First-principles data

r2SCAN, from the optical spectrum gives Cu5Zn4Ga (P4/nmm, tetragonal) a plasma energy of the free electrons of 8.80 eV.